First-principles data

crystal & space group & theory & remark & magnetic moment per formula unit [μB] \\
\hline
Rh$_2$ErSi & Cmcm, #63 & GGA-PBE & 4f moments left out & 0.00 \\